Computed values

| Crystal | Space group | Method | Result |
|---|---|---|---|
| Ag3InSn2 | Cmcm | DFT-r2SCAN | distance to the convex hull 96 meV per atom; energy of cohesion 2.86 eV/atom; DOS(EF) 0.26 per eV per atom; bare Sommerfeld coefficient 3.66 mJ/(mol K²); density 8.32 g/cm³; E_form (SOC) 0.061 eV/atom |
| Sc2Pt2CuZn | Ibam | DFT-r2SCAN | distance to the convex hull 56 meV per atom; energy of cohesion 5.02 eV/atom; DOS(EF) 0.51 per eV per atom; bare Sommerfeld coefficient 7.14 mJ/(mol K²); density 9.93 g/cm³; E_form (SOC) -0.874 eV/atom |
| Sc12Ni5Sn | Immm | DFT-r2SCAN | distance to the convex hull 0.0 meV per atom; energy of cohesion 4.57 eV/atom; DOS(EF) 0.89 per eV per atom; bare Sommerfeld coefficient 37.8 mJ/(mol K²); density 4.46 g/cm³; E_form (SOC) -0.409 eV/atom |
| CaFeSi | P4/nmm | DFT-r2SCAN | distance to the convex hull 50 meV per atom; energy of cohesion 4.17 eV/atom; DOS(EF) 0.09 per eV per atom; bare Sommerfeld coefficient 0.66 mJ/(mol K²); density 3.57 g/cm³ |
| Sc7Au2Se2 | Imm2 | DFT-r2SCAN | distance to the convex hull 32 meV per atom; energy of cohesion 4.67 eV/atom; DOS(EF) 0.69 per eV per atom; bare Sommerfeld coefficient 17.9 mJ/(mol K²); density 6.15 g/cm³; E_form (SOC) -1.048 eV/atom |
| Cu2MnSe4 | Imma | DFT-r2SCAN | distance to the convex hull 50 meV per atom; energy of cohesion 3.38 eV/atom; DOS(EF) 0.48 per eV per atom; bare Sommerfeld coefficient 7.91 mJ/(mol K²); density 5.98 g/cm³ |
| SrPt2Zn2 | I4/mmm | DFT-r2SCAN | distance to the convex hull 11 meV per atom; energy of cohesion 3.97 eV/atom; DOS(EF) 0.29 per eV per atom; bare Sommerfeld coefficient 3.35 mJ/(mol K²); density 10.4 g/cm³; E_form (SOC) -0.723 eV/atom |
| Ti6C2O | P42/mnm | DFT-r2SCAN | distance to the convex hull 4 meV per atom; energy of cohesion 6.31 eV/atom; DOS(EF) 0.50 per eV per atom; bare Sommerfeld coefficient 10.62 mJ/(mol K²); density 4.73 g/cm³ |